r2SCAN meta-GGA predicts that the (101) facet of Cu2InAlS4 (I-4) (top layer Cu, then S and Cu, from the bulk band edges) has a surface ionization energy of 5.37 eV.

r2SCAN meta-GGA predicts that Pb2(OH)2BrCl (Cm) has an electron density of states mass of 0.78 m_e, an effective density of conduction states at 300 K of 1.7e+19 per cm³, a distance to the next conduction band of 0.38 eV, a hole mass of 1.2 m_e, a hole density of states mass of 4.5 m_e and an effective density of valence states at 300 K of 2.4e+20 per cm³.

r2SCAN meta-GGA predicts that Sc2MgNi3 (P4/mmm) has a permittivity at 633 nm (ε1) of -2.6 and a permittivity at 633 nm (ε2) of 8.9.

r2SCAN meta-GGA gives BaAl2As2O7 (R32) an energy above hull of 0.0 meV/atom, a cohesive energy of 5.45 eV/atom and a density of 3.83 g/cm³.

r2SCAN meta-GGA predicts that ScRu (Imma) has a resistivity times mean free path along worst axis of 15.7 ×10⁻¹⁶ Ω m².

r2SCAN meta-GGA gives TaMo4 (R-3m) (remark: without LO-TO splitting) a highest zone-center phonon of 247 cm-1.

r2SCAN with HSE06 band edges predicts that a vacancy on the Ge sublattice (VGe) in GeS2 (I-42d) (remark: further charges may be stable) has an emission width at 300 K (hole capture at charge -2) of 0.40 eV.

r2SCAN meta-GGA gives V6Cr5Ni (Immm) a nearest neighbours (V–Cr) of 2.52 Å and a nearest neighbours (V–Ni) of 2.54 Å.

DFT (PBEsol) gives Sr2HFCl2 (P-4m2) (remark: doubtful) a hole mass (harmonic mean over directions) of 1.769 m_e.

MACE-MPA-0 (machine-learned potential) gives ScAlPAs (P3m1) a volume of 24.9 Å³/atom.

HSE06 hybrid DFT gives Cu3FeO6 (Cmmm) a computed least direct gap of 1.84 eV.

r2SCAN+rVV10 gives La4GaBiO (Cmcm) an electrons per atom (filled shells, O 2p) of 4.6 and a band centre from the Fermi level (filled shells, O 2p) of -5.25 eV.